Formula & Space group & Method & Plasma frequency [eV] & Rms Fermi velocity [×10⁵ m/s] & Resistivity times mean free path [×10⁻¹⁶ Ω m²] & Lowest plasma frequency [eV] & Highest plasma frequency [eV] & Resistivity times mean free path along best axis [×10⁻¹⁶ Ω m²] \\
\hline
CaAg$_2$Zn$_{10}$ & Fmmm & DFT-r2SCAN & 6.01 & 8.19 & 12.2 & 5.59 & 6.75 & 10.6 \\
La$_3$Pd$_4$Ga$_7$ & C2/m & DFT-r2SCAN & 2.93 & 3.81 & 23.8 & 2.29 & 3.51 & 17.2 \\
CaCoIrGe2 & I-4m2 & DFT-r2SCAN & 3.72 & 5.44 & 19.9 & 3.31 & 4.44 & 15.1 \\
EuAuIn & Pnma & DFT-r2SCAN & 2.31 & 3.01 & 30.4 & 2.13 & 2.61 & 25.4 \\
Y$_2$AgAu$_3$ & P4mm & DFT-r2SCAN & 4.43 & 6.61 & 17.4 & 4.21 & 4.54 & 16.7 \\
Tl$_2$Cu$_2$CrSe$_4$ & C2/m & DFT-r2SCAN & 2.07 & 3.18 & 38.7 & 1.52 & 2.72 & 22.9 \\
CaPd$_4$ZnAl$_2$ & R$\bar{3}$m & DFT-r2SCAN & 5.55 & 7.32 & 12.7 & 4.47 & 6.02 & 11.0 \\
Rh$_2$ZnIn & P4/mmm & DFT-r2SCAN & 5.60 & 7.52 & 12.9 & 5.59 & 5.62 & 12.7 \\
HfPdSi & P2$_1$/m & DFT-r2SCAN & 1.85 & 2.96 & 45.8 & 1.41 & 2.42 & 29.8 \\
Sc3Rh3Ge2As & P-62m & DFT-r2SCAN & 3.60 & 4.57 & 19.3 & 1.65 & 5.78 & 7.95 \\
CeNi & Cmcm & DFT-r2SCAN & 3.80 & 2.45 & 10.6 & 3.15 & 4.27 & 8.21 \\
Zr6CN & P-31c & DFT-r2SCAN & 2.30 & 2.14 & 21.2 & 2.25 & 2.39 & 20.3 \\
Zr2Rh3Pd3 & Pmmm & DFT-r2SCAN & 4.62 & 4.17 & 10.8 & 4.17 & 5.02 & 8.81 \\
ScCr$_2$Pd$_9$ & P4/mmm & DFT-r2SCAN & 3.17 & 2.49 & 14.1 & 2.45 & 3.47 & 12.5 \\
Ca$_4$ZnTa$_3$N$_8$ & R$\bar{3}$m & DFT-r2SCAN & 3.32 & 6.11 & 27.3 & 3.06 & 3.44 & 25.9 \\
ScTiAg & P4/nmm & DFT-r2SCAN & 2.61 & 2.56 & 20.7 & 2.57 & 2.62 & 19.4 \\
PtInAl & Pnma & DFT-r2SCAN & 5.36 & 7.65 & 14.4 & 4.71 & 6.05 & 12.0 \\
BaGa$_2$AlGe & Imm2 & DFT-r2SCAN & 4.32 & 7.91 & 22.7 & 2.24 & 5.40 & 15.6 \\
NiSiAsO & P4/nmm & DFT-r2SCAN & 3.87 & 4.02 & 14.5 & 1.95 & 4.53 & 11.2 \\
KHg & P$\bar{1}$ & DFT-r2SCAN & 2.49 & 4.96 & 41.9 & 1.99 & 2.97 & 29.7 \\
Zr$_2$Mn$_3$Ge & P6$_3$/mmc & DFT-r2SCAN & 1.44 & 1.60 & 41.6 & 1.33 & 1.64 & 32.3 \\
Au$_2$ZnAl & C2/m & DFT-r2SCAN & 7.70 & 12.6 & 10.9 & 7.37 & 8.06 & 10.3 \\
Y$_3$Pd$_4$Sn$_4$ & Immm & DFT-r2SCAN & 3.61 & 4.99 & 20.2 & 2.00 & 4.84 & 12.2 \\
Sc$_2$Fe$_6$Ge$_3$ & P$\bar{6}$2m & DFT-r2SCAN & 1.84 & 1.83 & 28.8 & 1.52 & 2.35 & 18.4 \\